When triclinic C10H8Br2N2Zn (space group P-1) is calculated with r²SCAN, the electronic band gap at the r2SCAN level without SOC is 2.79 eV.
We ran r²SCAN on Cs4PCl (space group R-3m) and found that its electronic band gap at the r2SCAN level without SOC is 0.24 eV.
When C8HF7N2 (space group P32) is calculated with r²SCAN, the electronic band gap at the r2SCAN level without SOC is 3.41 eV.
We ran r²SCAN on orthorhombic RbLi2Sb (space group Pmmn) and found that its electronic band gap at the r2SCAN level without SOC is 1.28 eV.